Calculated properties

compound  space group  functional  result
InGaN2  Pna21  MACE-MPA-0 (machine-learned potential)  unit cell volume 219.3 Å³; number of formula units Z 4
Mn2NiS4  Fd-3m, #227  DFT (r2SCAN)  unit cell volume 943.6 Å³; number of atoms in the cell 56
NdYBr3  C2/m  r²SCAN+rVV10  unit cell volume (Z = 4) 617.2 Å³; volume per atom 30.86 Å³
TiZrSi4  Amm2, #38  PET-OMAD-S (machine-learned potential)  unit cell volume 181.3 Å³; number of formula units Z 2
FeCoB2  Amm2, #38  DFT (r2SCAN)  unit cell volume (8 atoms) 62.18 Å³; volume per atom 7.772 Å³
Sr2O2F2  C2/m, #12  HSE06+D3  cell volume V 181.4 Å³; number of formula units Z 2
Ca2AgSn  Amm2  PET-OMAD-S (machine-learned potential)  unit cell volume (8 atoms) 216.2 Å³; volume per atom 27.02 Å³
KNbO3  P63/mmc  DFT (r2SCAN)  cell volume V 287.0 Å³; number of formula units Z 4